Simulation summary

DFT (r2SCAN) predicts that Al₉Rh₂La [I4₁/amd, tetragonal] has a permittivity at 633 nm (ε1) of -0.51 and a permittivity at 633 nm (ε2) of 26.